Compound & Symmetry & System & Method & Cleavage energy E$_{cl}$ [J m⁻²] \\
\hline
Sb$_2$SeTe$_2$ & R3m & 2D sheet, 1 monolayer & r²SCAN+D3(BJ) & 0.4 \\